Computed values

When ordered PbSe0.5Te0.5 [#166] is calculated with PET-OMAD-S (machine-learned potential), the total-energy difference E − E(ordered Imma) is -12.94 meV per atom.